Simulation summary

Crystal & Symmetry & Case & Theory & Remark & Result \\
\hline
Sn5SSe3Te & R3m & +1.5% uniaxial strain along [0001] & HISS & - & theoretical lowest direct band-gap energy E_dir 0.480 eV; strain energy 0.357 meV per atom; tension-positive uniaxial stress 0.288 GPa \\
CuTiPSe5 & P-1 & - & r2SCAN+rVV10 & - & in-plane conduction-band effective mass 1.2 mₑ; n-type DOS effective mass 2.4 mₑ; effective density of states in the conduction band at 300 K 9.3e+19 cm^-3; energy offset of the second conduction band from the first 0.00 eV; effective mass of holes 1.4 mₑ; hole effective mass parallel to the layers 0.93 mₑ \\
Mo0.25Ga0.75P & F-43m & disordered solid solution & r2SCAN & - & formation energy from the elements -0.28 eV atom⁻¹ \\
gamma-Ti3O5 & C2/c & [010]–[100] shear strain: +1.5% & r2SCAN & doubtful: the average over energy may be far from the value at the Fermi level itself, and can even change the other way & electronic DOS in a window of about ±0.4 eV centered on the Fermi energy 0.680 states/eV per atom \\
Al12Si & Im-3 & - & r2SCAN & - & formation energy from the elements 0.13 eV atom⁻¹ \\
Sr3Fe2O6 & R-3c & - & r2SCAN+U & - & largest magnetic moment from the spin density integrated over an atomic sphere 3.98 Bohr magnetons; ΔE (lowest non-altermagnetic order minus lowest altermagnetic order) -9.0 meV per magnetic atom \\
SrPtSnSi2 & I4mm & - & r2SCAN & - & density of states at the Fermi energy 0.33 per eV per atom \\
BaSrMnSe3 & Pnma & - & r2SCAN+rVV10 & - & ∂Eg/∂p -55.5 meV/GPa; theoretical volume deformation potential of the band gap aV 2.46 eV; theoretical dE_g^dir/d ln V 2.46 eV; d ln μ/d ln V of the magnetic moment μ 0.11; bulk modulus (K) 44.3 GPa \\
CsKS & R-3m & using the CsKSe cell parameters & PBEsol & - & lowest zone-center optical phonon frequency (negative if imaginary) 42.87 cm-1; mean electronic dielectric constant ε∞ 3.333; isotropically averaged refractive index n(λ → ∞) 1.826; birefringence Δn (ne − no) -0.028 \\
LaSc2Ga3 & P4/mmm & +0.8% isotropic strain within the (001) plane & HSE06 & - & lowest zone-center optical phonon frequency (negative if imaginary) 75.78 cm-1 \\
Mg3PdAg2 & P-3m1 & - & r2SCAN & - & shear modulus 32.3 GPa; Young's modulus E 85.5 GPa; Poisson ratio 0.32; density 6.35 g/cm^3; bulk modulus (K) 80.2 GPa; universal elastic anisotropy index 2.4 \\
GeTe & R-3m & germanium–tellurium anti-site defect pair, charge: 0 & r2SCAN+rVV10 & - & antisite pair formation energy (nearby sites) 1.58 eV \\
La3Pd2Zn2Ge4 & Immm & - & r2SCAN & - & unsigned quadrupole coupling constant (QCC) of Zn 8.38 MHz; highest ν_NQR(Zn) 2.42 MHz \\
LuBi(BO3)2 & R-3 & F substituting for O (F_O), in the growth regime where the defect forms most readily & r2SCAN with HSE06 band edges & further charges may be stable & defect formation energy of the +1 charge state for EF at the valence band edge -1.12 eV \\
Ba8Zr3Sb4O24 & I4/mmm & - & r2SCAN & without LO-TO splitting & highest-frequency Γ mode without LO–TO splitting 795 cm-1 \\
LaRhSb & P6_3/mmc & - & r2SCAN+rVV10 & - & mean net atomic charge of La from Bader analysis 1.59 e; mean net atomic charge of Rh from Bader analysis -0.99 e; mean net atomic charge of Sb from Bader analysis -0.60 e \\
CoNiAgIr & Pmm2 & +1% uniaxial strain along [010] & SevenNet-l3i5 (machine-learned potential) & - & average volume per atom 13.8 Å^3/atom \\
RbNpF5 & C2/c & - & r2SCAN+U & - & magnitude of the Np spin magnetic moment with spin-orbit coupling 2.40 Bohr magnetons \\
MgTi2Pd4Zn & R-3m & - & HSE06 & - & electronic DOS in a window of about ±0.4 eV centered on the Fermi energy 0.597 states/eV per atom \\
Cu(100)/MgTe2O5(001) interface & - & - & r2SCAN+rVV10 & - & shortest interfacial contact distance 2.22 Å; interface dipole Δ 0.991 eV \\
CuYS2 & Pnma & - & r2SCAN+D3(BJ) & - & theoretical bandgap energy 1.28 eV \\
La3AgSiSe7 & P6_3 & Mn substituting for La (Mn_La) & DD-RSH-CAM & further charges may be stable & (5+/0) charge transition level above the VBM 0.07 eV; (5+/0) charge transition level below the CBM 2.45 eV; (0/−) charge transition level above the VBM 0.28 eV; (0/−) charge transition level below the CBM 2.25 eV \\
MnTe & P4_2/mnm & - & rMS-RPBEl & not the ground state & magnetic moment per atom 2.50 μB/atom \\
Pd2Cu2Ag7 & C2/m & - & r2SCAN & - & plasma frequency ωp 6.22 eV; Fermi velocity vF (rms) 9.45 ×10⁵ m/s; bulk resistivity × electron mean free path 12.3 ×10⁻¹⁶ Ω m²; min. plasma freq. 5.89 eV; highest plasma frequency ωp in any direction 6.52 eV; ρλ along the most favorable axis 11.2 ×10⁻¹⁶ Ω m² \\
ZnAl2Se2S2 & C2 & - & r2SCAN & - & formation energy relative to the convex hull 9 meV per atom; cohesive energy per atom 3.89 eV atom⁻¹; density 3.59 g/cm^3 \\
LaBi2O4Se & P4/mmm & - & r2SCAN & - & main component Vzz of the EFG tensor at Se -31.8 ×10²¹ V/m²; asymmetry parameter of the electric field gradient at Se 0.00 \\
CrN & Immm & - & r2SCAN + spin-orbit coupling & - & magnetic anisotropy constant K 0.31 MJ/m³; magnetic anisotropy energy (MAE) 0.035 meV per magnetic atom \\
C10H24As2O4 & C2/m & - & rVV10 & - & average volume per atom 9.5 Å^3/atom \\
C16H14N2O3 & P-1 & - & r2SCAN+rVV10 shifted to the HSE06 gap & - & refractive index in the long-wavelength limit 1.79; high-frequency dielectric constant 3.19; index of refraction n for 589 nm light 1.84; Δn (long-wavelength limit) 0.244; birefringence at 589 nm 0.292; reciprocal dispersive power 18 \\
MgCdS2 & P3m1 & - & MACE-MPA-0 (machine-learned potential) & - & formation energy from the elements -1.03 eV atom⁻¹ \\
ZrSn2S4 & C2/m & - & HSE06 & - & theoretical minimum direct band gap 0.80 eV; theoretical E_gap with SO coupling 0.60 eV \\
NiCu3Al2 & Cmmm & - & r2SCAN & - & mean net atomic charge of Ni from Bader analysis -1.01 e; mean net atomic charge of Cu from Bader analysis -0.72 e; mean net atomic charge of Al from Bader analysis 1.59 e \\